Ni2Ge (dinickel germanide) (Pmmn)
functional: DFT-r2SCAN
mean atoms-in-molecules (AIM) basin volume for Ni: 11.1 Å^3
mean atoms-in-molecules (AIM) basin volume for Ge: 13.1 Å^3

3R β-copper(I) thiocyanate, P(S) defect, μi fixed by the host's decomposition phases
functional: r2SCAN with HSE06 band edges
defect formation enthalpy with the Fermi energy at midgap: 0.91 eV

C5H4ClNO2 (P2_1/c)
functional: r2SCAN+rVV10 shifted to the HSE06 gap
refractive index n (λ → ∞): 1.85
electronic dielectric constant: 3.42
index of refraction at 589 nm: 1.93
optical anisotropy Δn in the long-wavelength limit: 0.608
birefringence (λ = 589 nm): 0.766
direct-transition absorption onset at α = 1 × 10⁴ cm⁻¹: 3.78 eV

Sr4Hf3ZrO12 (P-1)
functional: DFT-r2SCAN
formation energy relative to the convex hull: 0.0 meV/atom
atomization energy per atom: 6.94 eV per atom
calculated density: 7.08 g cm⁻³
ΔHf (incl. SOC): -3.635 eV per atom

La2Rh4PtBi3 (P-4m2)
functional: DFT-PBEsol
remark: without LO-TO splitting
ω_max(Γ): 213 cm^-1

MgHg2Zn2O5 (R3m)
functional: DFT-HSE06
ΔHf: -1.14 eV per atom

ZnTe0.378Se0.622 (F-43m), randomly substituted solid solution
functional: r2SCAN+rVV10
mixing energy: 18.6 meV/atom
interaction parameter of mixing Ω_mix: 0.158 eV per shared site
calculated density: 5.52 g cm⁻³
deviation from Vegard's law, (V − V_Vegard)/V_Vegard: -0.1 %

HfZr2IrAu2In3 (Amm2)
functional: DFT-r2SCAN
magnitude of e²qQ/h at the Zr site: 12.9 MHz
highest Zr NQR frequency: 3.87 MHz